Simulation summary

Calculations on a (10-10)-oriented surface of SrIn₂P₂ (strontium indium phosphide) (P6₃/mmc, No. 194) with r²SCAN+rVV10 yield a surface formation energy of 0.8 J m-2.
Calculations on CoSi₂(001)/Si₀.₅Ge₀.₅(001) interface with S substituted for Ge or Si (sheet concentration of 1.62×10¹⁴ atoms/cm²) with HSE06 (remark: another sort of site lies lower; a nearly equal site gives another shift; a lone dopant may differ; an idealized interface; the same calculation in r2SCAN failed its lab check) yield a barrier height for electrons (ΦB,n) of 0.74 eV and a hole Schottky barrier height of 0.19 eV.
Calculations on LaLu₃Pd₂ intermetallic (P4/mmm, No. 123) with r2SCAN yield a B0 of 59 GPa.
With HSE06, we obtain for PbSi₄C₅ (I-4m2, No. 119) a calculated E_gap of 1.7 eV.
With r2SCAN, we obtain for Ti₅TaIr₆ intermetallic (Immm, No. 71) a C_abs/V of a small sphere in water (400–700 nm) of 8.0 μm²/μm³ and a C_abs/V of a small sphere in water (700–1350 nm) of 3.3 μm²/μm³.
Calculations on CaAg2InF8 (P2/m) with r2SCAN yield an Ag 4d electron count per atom (filled states) of 9.6, an occupied Ag 4d band center relative to the Fermi level of -1.66 eV, an In 5s electron count per atom (filled states) of 0.5, an occupied In 5s band center relative to the Fermi level of -6.43 eV, an In 5p electron count per atom (filled states) of 0.5 and an occupied In 5p band center relative to the Fermi level of -4.91 eV.
With r2SCAN, we obtain for La₂RuZn₂ intermetallic (C2/m, No. 12) an ε′(633 nm) of -2.6 and an ε2 at 633 nm of 23.
With r2SCAN, we obtain for Pd₅Au₂Zn₂ intermetallic (C2/m, No. 12) a DOS at the Fermi level (SOC included) of 0.35 per eV per atom.